First-principles data

formula	space group	case	theory	remark	result
Al₂Ge₂MnMo	No. 5	double counting: fixed, bands: pbesol, kelvin: 600	PBEsol+DMFT at 600 K with a fixed double counting	-	magnetic ions' share of the states at the poorer edge of the gap by DMFT, taken as 0 if there is no gap or a wide band sets it 0.00 %
CrN₉Ta₁₇	No. 8	double counting: following, bands: pbesol, kelvin: 600	PBEsol+DMFT at 600 K	-	magnetic ions' share of the states at the poorer edge of the gap by DMFT, taken as 0 if there is no gap or a wide band sets it 0.00 %
ErCoAl	Amm2	-	r2SCAN+DMFT at 600 K with a fixed double counting	4f levels left out	magnetic ions' share of the states at the poorer edge of the gap by DMFT, taken as 0 if there is no gap or a wide band sets it 0.00 %
CsCl-type FeV	-	-	r2SCAN+DMFT at 600 K with a fixed double counting	-	magnetic ions' share of the states at the poorer edge of the gap by DMFT, taken as 0 if there is no gap or a wide band sets it 0.00 %; mean lasting moment of the Fe atoms by DMFT 0.82 μB
CrHfTe₄	No. 10	-	r2SCAN+DMFT at 600 K with a fixed double counting	-	magnetic ions' share of the states at the poorer edge of the gap by DMFT, taken as 0 if there is no gap or a wide band sets it 0.00 %; mean lasting moment of the Cr atoms by DMFT 3.17 μB
TiCr2GeC2	P63/mmc	double counting: fixed, bands: r2scan, kelvin: 600	r2SCAN+DMFT at 600 K with a fixed double counting	-	magnetic ions' share of the states at the poorer edge of the gap by DMFT, taken as 0 if there is no gap or a wide band sets it 0.00 %
C₄FeSc₃	No. 71	double counting: fixed, bands: r2scan, kelvin: 600	r2SCAN+DMFT at 600 K with a fixed double counting	-	magnetic ions' share of the states at the poorer edge of the gap by DMFT, taken as 0 if there is no gap or a wide band sets it 0.00 %
TaCo4Be3	P4/mmm	-	r2SCAN+DMFT at 600 K with a fixed double counting	-	magnetic ions' share of the states at the poorer edge of the gap by DMFT, taken as 0 if there is no gap or a wide band sets it 0.00 %; mean lasting moment of the Co atoms by DMFT 0.06 μB